{"compound": "Na3NbS4", "space_group": "Fdd2", "system": "(010) face, S-terminated, with NaS3 beneath, from the bulk band edges", "method": "HSE06", "surface electron affinity [eV]": 3.72}